DFT results

We ran r2SCAN on O7 Sc3 V1 in C222<sub>1</sub> and found that its unit cell volume (Z = 4) is 480.5 Å³.

When Al1 Fe1 Ga1 in I4mm is calculated with r2SCAN, the volume of the unit cell is 77.58 Å³ and the number of formula units Z is 2.